DFT results

Zn3BeS4 [I-42m], nitrogen-on-sulfur substitution, under the most favorable growth conditions for the defect / r2SCAN with HSE06 band edges (remark: further charges may be stable) / formation energy for EF in the middle of the band gap 1.76 eV
monoclinic cobalt diarsenide, germanium-on-arsenic substitution, Wyckoff position 4e (0.35, 0.63, 0.13), at the chemical potential limit most favorable to the defect / r2SCAN with HSE06 band edges / formation energy for EF in the middle of the band gap 0.45 eV
Cu6Zn3Sn3Se4S8 [Cm], interstitial hydrogen, under the most favorable growth conditions for the defect / r2SCAN with HSE06 band edges / formation energy for EF in the middle of the band gap 1.44 eV
CsK2Ho(PO4)2 [P-3m1], antisite cesium on the potassium sublattice, under the most favorable growth conditions for the defect / r2SCAN with HSE06 band edges / formation energy for EF in the middle of the band gap 0.18 eV